Simulation summary

crystal  symmetry  theory  result  experimental value
UCo4Sn  F-43m, #216  r2SCAN+SOC  electronic DOS in a window of about ±0.2 eV centered on the Fermi energy 1.079 states/eV per atom  -
Sm2Mo3O12  C2/c  r2SCAN meta-GGA  density 5.45 g/cc; signed distance to the hull of all other phases (positive above) -23 meV/atom  Sm2Mo3O12 (phase not stated): density = 5.36 g/cm³